r2SCAN gives Sr10Ca2Ga4Al10O32Te(100) surface (I-4) (remark: perhaps lowered by a distortion) a specific surface energy of 1.26 J/m^2. r2SCAN predicts that the Y-Zr-Rh compound YZrRh2 (Fm-3m) has a density of 8.56 g/cc, a decomposition energy (negative if stable) of 69 meV/atom, an E_coh of 5.98 eV atom⁻¹ and a density of states at the Fermi level of 0.76 per eV per atom. r2SCAN gives Np(PO4)Cl (C2/m) an abs(m_spin) on Np (SOC) of 2.46 Bohr magnetons. r2SCAN with spin–orbit coupling predicts that holes in HfNiSi (Pnma) (remark: The undoped crystal's own electrons and holes change the coefficient by 10 μV/K or more up to 10²⁰ per cm³ at 300 K, up to 10²¹ at 600 K and up to 10²¹ at 900 K, and the second set's often at heavier doping and lower temperature too. Those values, of which some even have their sign reversed, hang on the overlap, and on giving electrons and holes the same relaxation time. HSE06 gives these bands no gap) has a Seebeck coefficient at 600 K and a carrier concentration of 1e+18 cm⁻³ of -48 μV K⁻¹, a Seebeck coefficient at 600 K and a carrier concentration of 1e+19 cm⁻³ of -47 μV K⁻¹, a Seebeck coefficient at 600 K and a carrier concentration of 1e+20 cm⁻³ of -37 μV K⁻¹ and a Seebeck coefficient at 600 K and a carrier concentration of 1e+21 cm⁻³ of 36 μV K⁻¹. r2SCAN shifted to the HSE06 gap gives strontium manganese nitride (Sr2MnN3) (P-1) a zero-frequency electronic refractive index of 2.60, a high-frequency dielectric constant of 6.78, a n(589 nm) of 2.95, a long-wavelength birefringence of 0.487, a Δn at 589 nm of 0.760 and a direct optical absorption onset E_onset at 1 μm⁻¹ of 1.75 eV. r2SCAN gives SrSbF5 (P21/c) an energy above the convex hull of 62 meV/atom, an E_coh of 4.45 eV atom⁻¹, a density of 4.40 g/cc and an E_form (SOC) of -3.199 eV atom⁻¹. r2SCAN predicts that the Sr-Ru-Ir compound Sr8RuIr3 (Pm-3m) (+2% uniaxial strain along [111]) has a density of states within about 0.4 eV of the Fermi energy of 0.728 states/eV per atom, an E(ε) − E(0) of 0.704 meV/atom and a stress along the uniaxial loading direction (positive for tension) of 0.378 GPa. r2SCAN+rVV10 gives PtAsTe4 (C2/m) an area-normalized exfoliation energy of 26.2 meV/Å², an E_exfol/atom of 124 meV/atom, an exfoliation energy of the unrelaxed monolayer of 34.3 meV/Å², an exfoliation energy for a more favorable stacking order of 27.1 meV/Å² and a monolayer DOS at E_F of 0.52 per eV per atom. HSE06 gives vanadium oxide (V4O9) (Pnma) a computed energy gap for one spin direction of 4.13 eV. r2SCAN gives Nb4W5 (I4/mmm) a plasma frequency ω_p of 6.79 eV, a Fermi-surface rms average of v_F of 7.39 ×10⁵ m/s, a product of resistivity and mean free path of 8.40 ×10⁻¹⁶ Ω m², a lowest Drude plasma frequency of 6.42 eV, a maximum plasma frequency of 7.46 eV and a resistivity–mean free path product along the best axis of 6.98 ×10⁻¹⁶ Ω m². r2SCAN+rVV10 predicts that C8H15Cl3N2O4 (P2_1) has a number of 2p electrons per nitrogen atom in filled states of 4.0, a DOS-weighted average of E − E_VBM over occupied N 2p states of -6.83 eV, a number of 3p electrons per chlorine atom in filled states of 5.0 and a DOS-weighted average of E − E_VBM over occupied Cl 3p states of -2.57 eV. r2SCAN shifted to the HSE06 gap predicts that Mg2VSbO6 (R3) has a direct optical absorption onset E_onset at 1 μm⁻¹ of 3.28 eV, a computed absorption onset energy minus bandgap of 0.07 eV, a direct optical absorption onset E_onset at 10 μm⁻¹ of 4.78 eV, a direct absorption coefficient at 589 nm of 0.00 per μm and an ideal solar cell efficiency for a 0.5 μm thick absorber with direct absorption only of 1.6 %. r2SCAN+SOC predicts that the point defect Ga_In in Ba-Zn-In compound Ba4ZnIn2 (I4/mmm) (1 in 8) has a density of states within about 0.4 eV of the Fermi energy of 0.881 states/eV per atom. r2SCAN gives NdCuOSe (P4/nmm) (remark: 4f levels left out) an energy above the convex hull of 0.0 meV/atom and a density of 7.17 g/cc. LDA predicts that MgSc4C2S (P-6m2) (remark: doubtful: it includes the strain energy of another functional's geometry) has a formation energy of -0.94 eV atom⁻¹. PBEsol predicts that CsCaSbCl6 (P312) has an elastic stiffness coefficient c33 of 12.45 GPa, an elastic stiffness coefficient c44 of 5.62 GPa, a Poisson's ratio (Voigt–Reuss–Hill average) of 0.348, a longitudinal wave speed c_L in a polycrystal of 2.679 km/s, a transverse acoustic velocity v_T in polycrystalline form of 1.292 km/s and a θ_D from elastic constants of 131.2 K. r2SCAN+rVV10 gives C18H13N3 (P-1) a conduction-band effective mass of 8.00 m_e. r2SCAN predicts that the La-Ag-Au compound La2Ag2Au (Amm2) has a real permittivity ε′ at 633 nm of -7.7 and an optical dielectric constant (imaginary part, 633 nm) of 9.5. CAM-B3LYP gives BaSr2CoSi2O8 (P-3m1) (remark: doubtful: the result may have an error that comes from the set-up or the analysis) a G_H of 63.20 GPa, a VRH Young's modulus of 159.9 GPa, an elastic stiffness coefficient c11 of 177.0 GPa, an elastic stiffness coefficient c12 of 67.45 GPa, an elastic stiffness coefficient c13 of 63.63 GPa and an elastic stiffness coefficient c33 of 304.6 GPa. r2SCAN predicts that the La-Pt-Cu compound LaPtCu4 (F-43m) has a zz component of the La electric-field-gradient tensor in its principal axis system of 0.00 ×10²¹ V/m², a zz component of the Pt electric-field-gradient tensor in its principal axis system of 0.00 ×10²¹ V/m², a zz component of the Cu electric-field-gradient tensor in its principal axis system of -3.39 ×10²¹ V/m², an electric field gradient asymmetry η at the copper nucleus of 0.00, a magnitude of C_Q(Cu) of 18.0 MHz and a highest Cu NQR frequency of 9.02 MHz. r2SCAN+U predicts that copper mercury zinc fluoride (CuHgZnF6) (C2/c) has a magnetic moment per atom of 0.11 μ_B/atom. HSE06 predicts that SrYCuSe2S (Cmcm) has a computed VBM–CBM gap of 1.96 eV. r2SCAN gives Co3InN (Pm-3m) a density of 9.11 g/cc, an E_coh of 4.25 eV atom⁻¹ and a density of states at the Fermi level of 0.30 per eV per atom. PBEsol gives the Mn-Fe-Ga compound MnFeGa (Pnma) a resistivity ρ at 300 K of 24.0 micro-ohm cm. r2SCAN+rVV10 gives C7H18N2O6 (P21) an energy above the convex hull of 115 meV/atom, an E_coh of 4.28 eV atom⁻¹ and a density of 1.39 g/cc. r2SCAN gives the N_O–Ca_Al center in α-aluminium oxide (R-3c) (remark: the host may rearrange around Ca_Al–N_O(+2)) a (2+/0) defect level above the top of the valence band of 1.12 eV. r2SCAN predicts that Lu4NiAu3Pb4 (P-43m) has a magnetic moment per atom of 0.00 μ_B/atom. r2SCAN+rVV10 predicts that AcSbS3 (P21/m) has a formation energy of -1.46 eV atom⁻¹. r2SCAN predicts that zirconium titanium arsenide (ZrTiAs) (I4/mmm) has a formation energy of -1.10 eV atom⁻¹. HSE06 predicts that the point defect H_i in barium hexaselenodiphosphate(IV) (P2_1/c) (remark: further charges may be stable) has a (+/-) defect level above the top of the valence band of 1.67 eV and a (+/-) defect level below the bottom of the conduction band of 1.46 eV. r2SCAN+rVV10 gives Pa-3 PdSb2(100) on P-6m2 WC(10-10) an ideal work of separation (W_sep) of 1.91 J/m^2, a minimum distance across the interface d_min of 2.14 angstrom and a work function difference (film minus the substrate) of -0.77 eV. r2SCAN with HSE06's shift predicts that amorphous Ge–Te–Se (9 at.% Ge, 37 at.% Te and 54 at.% Se) (remark: a learned potential made the glass) has a n at 1550 nm of 3.512.